Computed values

* LaHS2 in P21/m: SevenNet-0 (machine-learned potential) volume 22.2 Å³/atom
* Ba3MnGe2O8 in P-3m1: r2SCAN+U elastic constant (C11) 150 GPa, elastic constant (C12) 64.1 GPa, elastic constant (C13) 44.5 GPa, elastic constant (C33) 229 GPa, elastic constant (C44) 37.0 GPa, elastic constant (C14) 2.3 GPa
* SrPdSb in I4₁md, no. 109: r2SCAN+rVV10 interband ε2 (0.5 eV) 28, interband ε2 (0.75 eV) 14, interband ε2 (1 eV) 11, interband ε2 (1.25 eV) 8.1, interband ε2 (1.5 eV) 9.6, interband ε2 (2 eV) 13
* SrBiO₃ in R3, no. 146: r2SCAN meta-GGA mean phonon frequency (Sr) 139 cm-1, mean phonon frequency (Bi) 127 cm-1, mean phonon frequency (O) 346 cm-1
* EuBi2O4Cl in P4/mmm, at 300 K: r2SCAN meta-GGA median free path (heat carriers) 27 nm, median speed (heat carriers) 2.2 km/s, median lifetime (heat carriers) 13 ps
* Ba₄RhSbO₈ in Cmmm, no. 65, Sb(Rh), growth conditions most conducive to defect formation: r2SCAN with HSE06 band edges (remark: further charges may be stable) formation energy with Fermi level at valence band top (charge +2) -2.30 eV
* MnRhBi3 in Cmmm: r2SCAN+rVV10 exfoliation energy 33.0 meV/Å², exfoliation energy 120 meV/atom, layer states at Fermi level 0.46 per eV per atom, layer work function 3.95 eV, layer thickness between outermost nuclei 4.40 Å
* Pd₈TeSe in C2, no. 5: PBEsol+DMFT largest lasting moment of a d shell in the paramagnet 0.039 μB, largest instantaneous moment of a d shell 0.708 μB, mass enhancement of the quasiparticles 1.081
* CoAl₆ in P1̄, no. 2: DFT (PBEsol) density of states within about 0.4 eV of the Fermi level 0.424 states/eV per atom
* RuOsP₄ in P2/m, no. 10: r2SCAN meta-GGA theoretical least direct gap with spin-orbit coupling 1.17 eV
* Ni₆In₂C in P4/mmm, no. 123: r2SCAN meta-GGA interband ε2 (3 eV) 8.8, interband ε2 (5 eV) 10
* C6H16FeN2O6P2 in P-1: r2SCAN+rVV10 electron mass (at 3° from [1−10]) 16 m_e